Y4Te3Se in Cmmm by r2SCAN+rVV10 => absorption of a small sphere in water (400 to 700 nm) 30 μm²/μm³, absorption of a small sphere in water (700 to 1350 nm) 10 μm²/μm³
BaPd2SnBi in P21/m, (001) surface, ending in half a plane of Ba over Pd by r2SCAN+rVV10 => work function 1.84 eV
TaWC in P3m1 by r2SCAN => calculated band gap 0.00 eV
Hf4AlAsN2 in P-6m2, No. 187 by r2SCAN => mean interband ε2 from 800 to 2500 nm 33
VRe in Pm-3m by r2SCAN => electrons per atom (filled shells, V 3d) 3.9, band centre from the Fermi level (filled shells, V 3d) -2.60 eV, electrons per atom (filled shells, Re 5d) 6.0, band centre from the Fermi level (filled shells, Re 5d) -3.10 eV
AuCuGa2O4 in P-6m2, No. 187, under 4 GPa pressure by HSE06 => calculated smallest direct gap 2.845 eV
V3PtN in C2/m, No. 12 by PET-OMat-S (machine-learned potential) => shear modulus (Hill average) 98.40 GPa, Young's modulus (Hill average) 257.8 GPa, Poisson's ratio (Hill average) 0.310, longitudinal speed of sound in a polycrystal 6.000 km/s, transverse speed of sound in a polycrystal 3.150 km/s, elastic Debye temperature 456.6 K
Sc3AlO6 in Cmc21, at 300 K by r2SCAN => lattice thermal conductivity 4.6 W/(m K), isotopically pure lattice thermal conductivity 4.6 W/(m K), lattice thermal conductivity in 100 nm grains 3.7 W/(m K), lattice thermal diffusivity 1.7 mm²/s, isochoric heat capacity 2.77 MJ/(m³ K), heat capacity weighted anharmonic linewidth percent of frequency 2.3